Computed values

crystal & symmetry & case & method & remark & formation energy with Fermi level in mid gap [eV] \\
\hline
SrPTe3 & P21/c & Se on P's site, in the growth that favours it most & r²SCAN+rVV10 with HSE06 band edges & further charges may be stable & 1.84 \\